DFT results

r2SCAN predicts that CaZr2Zn3 in P4/mmm has a mean interband ε2 from 800 to 2500 nm of 30.
r2SCAN gives WTa4C5 in R-3m a states at the Fermi level per eV per atom of its element (Ta 5d) of 0.48, a states at the Fermi level per eV per atom of its element (W 5d) of 0.68 and a states at the Fermi level per eV per atom of its element (C 2p) of 0.15.
HSE06+SOC gives conduction electrons in AgYSeS in P2_1 a highest power factor over relaxation time (with a coefficient of at least 100 microvolt per K, 300 K) of 2.7 ×10¹⁰ W/(m K² s) and a highest power factor over relaxation time (with a coefficient of at least 100 microvolt per K, 600 K) of 33 ×10¹⁰ W/(m K² s).
HSE06+BSE gives CO2 in C222_1 a binding energy of the lowest direct exciton of 1.652 eV, an energy of the lowest bright exciton of 7.625 eV and a refractive index at 589 nm with excitons of 1.800. Measurements on CO2 (cubic) find a refractive index of 1.4 (at 589 nm, solid CO2).